First-principles data

BaNi3Se4 in P6/mmm by r2SCAN → cell volume 192.6 Å³, number of formula units Z 1, volume per atom 24.07 Å³
tetragonal HfIn in P4/nmm, tetragonal by r2SCAN+SOC → cell volume (Z = 2) 90.17 Å³
monoclinic Cs₃NpF₇ in Cm, monoclinic by r2SCAN → cell volume (22 atoms) 537.5 Å³, volume per atom 24.43 Å³
tetragonal MgW₂Si₂ in P4/mbm, tetragonal by r2SCAN → cell volume (10 atoms) 145.0 Å³
LaY3Mg2 in P4/mmm by r2SCAN → cell volume 182.3 Å³, number of formula units Z 1, volume per atom 30.38 Å³
orthorhombic Zr₅GaSb₃ in Cmcm, orthorhombic by r2SCAN → cell volume (Z = 4) 778.0 Å³
trigonal AuCuSbBi in P3m1, trigonal by WC → cell volume 88.12 Å³, number of formula units Z 1, volume per atom 22.03 Å³
trigonal In₆As₅N in P31m, trigonal by MACE-MPA-0 (machine-learned potential) → cell volume 320.5 Å³, number of atoms in the cell 12
triclinic Ga₉As₈N in P1, triclinic by r2SCAN → cell volume 1142 Å³, number of atoms in the cell 54
CdZn3Se4 in Amm2 by AM05 → cell volume 405.4 Å³, number of formula units Z 2
tetragonal YAg₂ in I4/mmm, tetragonal by r2SCAN → cell volume (6 atoms) 127.4 Å³
KCoIr2Te8 in P-1 by r2SCAN → cell volume (24 atoms) 701.5 Å³